Simulation summary

compound; symmetry; theory; calculated smallest direct gap [eV]; median energy of the optical transitions [eV]
BiAsSb2S3Te3; Pm, #6; HSE06+D3(BJ); 0.367; 2.552